Simulation summary

- K2CuCl4 (space group P42/mnm): r2SCAN+U magnetic moment 0.00 μB/formula unit
- NiTa2O6 (space group P42/mnm): r2SCAN+U+rVV10 total spin moment per formula unit 0.00 μB
- Cs2BaCdBiAs (space group Pmc2_1, #26): r2SCAN+rVV10 magnetic moment 0.00 μB per formula unit
- SrBe2N2 (space group I4/mcm): DFT-HSE06 net magnetic moment 0.00 μB/formula unit
- HfTi3N4 (space group I4/mmm, #139): DFT-r2SCAN magnetic moment 0.00 μB per formula unit
- Sr2Mn2O5 (space group Pbam): r2SCAN+U net magnetic moment 0.00 μB per formula unit
- Y12Co5Bi (space group Immm, #71): DFT-r2SCAN (remark: the magnetic order is undecided) magnetic moment 0.00 μB/formula unit
- SmCd2Ga2 (space group Pmma, #51): DFT-r2SCAN (remark: 4f moments left out) net moment per formula unit 0.00 μB
- BaPbUCoO6 (space group F-43m): PBEsol+U (remark: another spin order may be lower) net magnetisation per formula unit 3.0 Bohr magnetons
- KNa2GdBr6 (space group R3): DFT-r2SCAN (remark: the magnetic order is undecided) net moment 7.0 μB/formula unit
- NaYBe4N4 (space group I4/mcm, #140): r2SCAN+rVV10 net moment per formula unit 0.00 μB
- K3NaSn3Se8 (space group P4/nbm, #125): r2SCAN+rVV10 total magnetic moment 0.00 μB/formula unit